DFT results

At the r²SCAN level, NaAlO₂ in Pbca, orthorhombic shows a high-frequency dielectric constant of 2.53, a wavenumber of the softest optical phonon of 78 cm^-1, a wavenumber of the highest vibrational mode at the Brillouin zone center with TO–LO splitting of 924 cm^-1 and a Pekar factor 1/ε∞ − 1/ε_0 of 0.257.